First-principles data

When Ga2Al4N3As3 [P3m1] is calculated with PBEsol, the unit-cell volume (Z = 1) is 194.2 Å³.

When CeIn3 intermetallic [Pm-3m] is calculated with optB88-vdW, the unit-cell volume is 104.7 Å³ and the number of atoms in the cell is 4.

When Zn4CdSeTe4 [Imm2] is calculated with HSE06, the unit-cell volume is 579.0 Å³ and the number of formula units Z is 2.

We ran r2SCAN on GaPOSe2S [P1] and found that its unit-cell volume (6 atoms) is 138.4 Å³.

When CaBa6I2F12 [P-6] is calculated with r2SCAN, the unit-cell volume is 420.0 Å³ and the number of atoms in the cell is 21.

When Pb4SiGe3 [R3m] is calculated with optB88-vdW, the unit-cell volume (hexagonal axes) is 747.0 Å³ and the number of atoms in the cell is 24.

We ran r2SCAN on sodium titanium oxide (Na2Ti6O13) [C2/m] and found that its unit-cell volume is 511.6 Å³, its number of formula units Z is 2 and its volume per atom is 12.18 Å³.

We ran PBE on ScBaGeSi [Amm2] and found that its unit-cell volume (Z = 2) is 217.1 Å³.

We ran r2SCAN on thulium scandium oxide (TmScO3) [R32] and found that its unit-cell volume (hexagonal axes) is 380.1 Å³, its number of atoms in the cell is 30 and its volume per atom is 12.67 Å³.

When GaInN2 [P4/mmm] is calculated with PET-MAD-S 1.6 (machine-learned potential), the unit-cell volume is 44.36 Å³ and the number of atoms in the cell is 4.

When niobium sulfide (Nb3S2) [Pnma] is calculated with r2SCAN+rVV10, the unit-cell volume (20 atoms) is 314.0 Å³.

We ran PBE on GeSnO4 [F-43m] and found that its unit-cell volume is 604.3 Å³ and its number of formula units Z is 4.